Calculated properties

Q: What does r2SCAN give for RhPd₂Cu₅ (I4/mmm)?
A: The energy above hull is 61 meV/atom, the cohesive energy is 4.17 eV/atom, the states at Fermi level is 0.61 per eV per atom, the unenhanced Sommerfeld coefficient is 11.52 mJ/(mol K²) and the density is 10.34 g/cm³.

Q: What does r2SCAN+rVV10 give for Td-niobium iridium tetratelluride (NbIrTe4)?
A: The energy above hull is 0.0 meV/atom, the cohesive energy is 4.53 eV/atom, the states at Fermi level is 0.17 per eV per atom, the unenhanced Sommerfeld coefficient is 2.40 mJ/(mol K²), the density is 8.28 g/cm³ and the formation energy with spin-orbit coupling is -0.457 eV/atom.

Q: What does r2SCAN give for Sc₅Co₂Sn (I4/mcm)?
A: The energy above hull is 70 meV/atom, the cohesive energy is 4.44 eV/atom, the states at Fermi level is 0.63 per eV per atom, the unenhanced Sommerfeld coefficient is 11.84 mJ/(mol K²), the density is 4.68 g/cm³ and the formation energy with spin-orbit coupling is -0.335 eV/atom.

Q: What does r2SCAN give for ZrSnGe (Cmcm)?
A: The energy above hull is 99 meV/atom, the cohesive energy is 4.76 eV/atom, the states at Fermi level is 0.25 per eV per atom, the unenhanced Sommerfeld coefficient is 1.80 mJ/(mol K²), the density is 7.59 g/cm³ and the formation energy with spin-orbit coupling is -0.486 eV/atom.

Task: estimate the r2SCAN+rVV10 result for Y₃FeTe (P2₁/m).
Answer: energy above hull 48 meV/atom, cohesive energy 4.70 eV/atom, states at Fermi level 0.72 per eV per atom, unenhanced Sommerfeld coefficient 8.45 mJ/(mol K²), density 5.69 g/cm³ and formation energy with spin-orbit coupling -0.604 eV/atom

Q: What does r2SCAN+rVV10 give for CoVSe4 (Cm)?
A: The energy above hull is 31 meV/atom, the cohesive energy is 4.03 eV/atom, the states at Fermi level is 0.14 per eV per atom, the unenhanced Sommerfeld coefficient is 1.98 mJ/(mol K²) and the density is 6.11 g/cm³.

Q: What does r2SCAN give for La₄RuPd (C2/c)?
A: The energy above hull is 56 meV/atom, the cohesive energy is 4.76 eV/atom, the states at Fermi level is 1.07 per eV per atom, the unenhanced Sommerfeld coefficient is 15.12 mJ/(mol K²) and the density is 6.67 g/cm³.

Q: What does r2SCAN give for La₂AuGa₄Al₃ (P4̄m2)?
A: The energy above hull is 73 meV/atom, the cohesive energy is 3.94 eV/atom, the states at Fermi level is 0.23 per eV per atom, the unenhanced Sommerfeld coefficient is 5.3 mJ/(mol K²), the density is 6.77 g/cm³ and the formation energy with spin-orbit coupling is -0.604 eV/atom.

Q: What does r2SCAN+rVV10 give for LaAuTe (P4/nmm)?
A: The energy above hull is 72 meV/atom, the cohesive energy is 4.82 eV/atom, the states at Fermi level is 0.06 per eV per atom, the unenhanced Sommerfeld coefficient is 0.42 mJ/(mol K²), the density is 8.92 g/cm³ and the formation energy with spin-orbit coupling is -1.285 eV/atom.

Task: estimate the r2SCAN result for Sr₃Au₆Sn₅ (Pmmn).
Answer: energy above hull 22 meV/atom, cohesive energy 3.60 eV/atom, states at Fermi level 0.36 per eV per atom, unenhanced Sommerfeld coefficient 11.9 mJ/(mol K²), density 9.95 g/cm³ and formation energy with spin-orbit coupling -0.590 eV/atom

Q: What does r2SCAN give for CoSn₄ (P3₁21)?
A: The energy above hull is 105 meV/atom, the cohesive energy is 3.45 eV/atom, the states at Fermi level is 0.34 per eV per atom, the unenhanced Sommerfeld coefficient is 4.05 mJ/(mol K²), the density is 7.97 g/cm³ and the formation energy with spin-orbit coupling is 0.108 eV/atom.

Task: estimate the r2SCAN result for Sc₃FeGa₃ (C2/m).
Answer: energy above hull 54 meV/atom, cohesive energy 4.14 eV/atom, states at Fermi level 0.43 per eV per atom, unenhanced Sommerfeld coefficient 7.14 mJ/(mol K²) and density 5.10 g/cm³

Task: estimate the r2SCAN result for Sr₂MgZn₆ (P3̄m1).
Answer: energy above hull 74 meV/atom, cohesive energy 1.73 eV/atom, states at Fermi level 0.49 per eV per atom, unenhanced Sommerfeld coefficient 10.44 mJ/(mol K²) and density 5.09 g/cm³

Task: estimate the r2SCAN result for Zr₂Ti₄Zn₃C₃ (C2/c).
Answer: energy above hull 2 meV/atom, cohesive energy 5.48 eV/atom, states at Fermi level 0.50 per eV per atom, unenhanced Sommerfeld coefficient 14.3 mJ/(mol K²) and density 5.89 g/cm³

Task: estimate the r2SCAN result for Cs2Zn3AcF12 (R-3m).
Answer: energy above hull 41 meV/atom, cohesive energy 4.10 eV/atom, states at Fermi level 0.41 per eV per atom, unenhanced Sommerfeld coefficient 17.3 mJ/(mol K²), density 5.21 g/cm³ and formation energy with spin-orbit coupling -2.993 eV/atom

Q: What does r2SCAN give for PdCu₆Ag (P4/mmm)?
A: The energy above hull is 42 meV/atom, the cohesive energy is 3.80 eV/atom, the states at Fermi level is 0.24 per eV per atom, the unenhanced Sommerfeld coefficient is 4.64 mJ/(mol K²) and the density is 9.78 g/cm³.

Task: estimate the r2SCAN result for La₃CuGe (C2/m).
Answer: energy above hull 79 meV/atom, cohesive energy 4.36 eV/atom, states at Fermi level 0.78 per eV per atom, unenhanced Sommerfeld coefficient 9.15 mJ/(mol K²) and density 6.27 g/cm³

Task: estimate the r2SCAN result for K2Os3VO12 (Cm).
Answer: energy above hull 55 meV/atom, cohesive energy 5.16 eV/atom, states at Fermi level 0.19 per eV per atom, unenhanced Sommerfeld coefficient 8.1 mJ/(mol K²), density 5.78 g/cm³ and formation energy with spin-orbit coupling -1.566 eV/atom

Task: estimate the r2SCAN result for ScZr₃Zn₆ (P2₁/m).
Answer: energy above hull 85 meV/atom, cohesive energy 3.28 eV/atom, states at Fermi level 0.53 per eV per atom, unenhanced Sommerfeld coefficient 12.4 mJ/(mol K²) and density 6.76 g/cm³

Q: What does r2SCAN give for Y2Pd5Sn2 (P4/mmm)?
A: The energy above hull is 113 meV/atom, the cohesive energy is 4.67 eV/atom, the states at Fermi level is 0.38 per eV per atom, the unenhanced Sommerfeld coefficient is 8.01 mJ/(mol K²), the density is 8.87 g/cm³ and the formation energy with spin-orbit coupling is -0.749 eV/atom.

Q: What does r2SCAN give for VCrB₄ (I4̄m2)?
A: The energy above hull is 16 meV/atom, the cohesive energy is 6.03 eV/atom, the states at Fermi level is 0.32 per eV per atom, the unenhanced Sommerfeld coefficient is 4.44 mJ/(mol K²) and the density is 5.21 g/cm³.

Task: estimate the r2SCAN result for ScZr₃Zn₈ (P3m1).
Answer: energy above hull 25 meV/atom, cohesive energy 3.10 eV/atom, states at Fermi level 0.53 per eV per atom, unenhanced Sommerfeld coefficient 14.9 mJ/(mol K²) and density 7.02 g/cm³

Q: What does r2SCAN+rVV10 give for Ba₃Cu₂Zn₂Sb₄ (P3̄m1)?
A: The energy above hull is 28 meV/atom, the cohesive energy is 3.42 eV/atom, the states at Fermi level is 0.03 per eV per atom, the unenhanced Sommerfeld coefficient is 0.7 mJ/(mol K²), the density is 6.10 g/cm³ and the formation energy with spin-orbit coupling is -0.739 eV/atom.

Q: What does r2SCAN+U give for Am₂TiVO₆ (C2/m)?
A: The energy above hull is 0.0 meV/atom, the states at Fermi level is 0.61 per eV per atom, the unenhanced Sommerfeld coefficient is 14.4 mJ/(mol K²), the density is 9.52 g/cm³ and the formation energy with spin-orbit coupling is -3.172 eV/atom.